Computed values

When half-Heusler LiMgP is calculated with r²SCANh, the energy of formation is -0.92 eV/atom.
We ran DFT-r2SCAN on Y2IrAu [Fm-3m] and found that its mean Bader charge (Y) is 1.71 e, its mean Bader charge (Ir) is -1.97 e and its mean Bader charge (Au) is -1.45 e.
We ran DFT-r2SCAN on Pd4Si [Cmmm] and found that its states at the Fermi level is 0.37 per eV per atom.
When GaAl2N3 [Cc] is calculated with DFT-r2SCAN, the strongest Raman line is 664 cm-1, the strongest Raman line percent of area is 17, the strongest Raman line efficiency is 19 ×10⁻⁹ per cm per sr, the total Raman efficiency is 110 ×10⁻⁹ per cm per sr and the mean electronic permittivity is 4.61.
When Rb2ReF7 [C2/c] is calculated with DFT-r2SCAN, the net moment is 0.00 μB/atom.
We ran DFT-r2SCAN on Zr2Mn3Ga [R-3m] and found that its bulk modulus is 92 GPa.
We ran DFT-r2SCAN on Cu4ZnAl3 [Pmma] and found that its permittivity at 633 nm (ε1) is -8.2 and its permittivity at 633 nm (ε2) is 40.
When the interface of KTaO3 with Ba0.5Pb0.5Sn0.25Ti0.75O3, pseudomorphic on Ba0.5Pb0.5Zr0.5Ti0.5O3(001) is calculated with a dielectric-dependent hybrid + SOC, the hole barrier from the first layer into the second is -0.287 eV, the calculated first layer's gap is 3.61 eV and the calculated second layer's gap is 2.95 eV.
When Sc3HfCo8 [R3m] is calculated with DFT-r2SCAN, the elastic constant (C11) is 214 GPa, the elastic constant (C12) is 123 GPa, the elastic constant (C13) is 98.8 GPa, the elastic constant (C33) is 218 GPa, the elastic constant (C44) is 24.5 GPa and the elastic constant (C14) is -20.6 GPa.
We ran r²SCAN + SOC on electron transport in BaSb2B4O12 [C2/c] and found that its Seebeck coefficient at 300 K (doping 1e+18 per cm³) is -446 μV/K, its Seebeck coefficient at 300 K (doping 1e+19 per cm³) is -252 μV/K and its Seebeck coefficient at 300 K (doping 1e+20 per cm³) is -93 μV/K.
When BaGa3SbO5 [Pm] is calculated with DFT-r2SCAN, the volume is 16.9 Å³/atom.
When a V_Al center in GaAl2As3 [Cc] (site 4a at 0.5 0.08 0.5, in the growth that favours it most) is calculated with r²SCAN with HSE06 band edges (remark: further charges may be stable), the formation energy with Fermi level at valence band top (charge +1) is 2.55 eV, the formation energy with Fermi level at valence band top (charge 0) is 3.68 eV, the formation energy with Fermi level at valence band top (charge -1) is 3.86 eV, the formation energy with Fermi level at valence band top (charge -2) is 4.64 eV and the formation energy with Fermi level at valence band top (charge -3) is 5.93 eV.
When Cr3Mo3Si2 [R-3] (+2% uniaxial strain along [1-100]) is calculated with DFT-r2SCAN, the lattice constant a is 6.752 Å, the lattice constant c is 16.14 Å, the density is 7.917 g/cm³, the mean distance to the nearest neighbour is 2.367 Å, the shortest distance from Mo to its first shell of neighbours is 2.371 Å and the longest distance from Mo to its first shell of neighbours is 2.969 Å.
We ran DFT-r2SCAN on Pd5Pt6Zn [Immm] and found that its mean Bader basin volume (Pd) is 14.0 Å³, its mean Bader basin volume (Pt) is 16.5 Å³ and its mean Bader basin volume (Zn) is 10.0 Å³.
We ran DFT-r2SCAN on TiTaCo2 [Fm-3m] and found that its interband ε2 (0.5 eV) is 42, its interband ε2 (0.75 eV) is 29, its interband ε2 (1 eV) is 20, its interband ε2 (1.25 eV) is 15, its interband ε2 (1.5 eV) is 15 and its interband ε2 (2 eV) is 18.
We ran DFT-PBEsol on Ca2AlTaO6 [Fm-3m] and found that its bulk modulus is 188 GPa.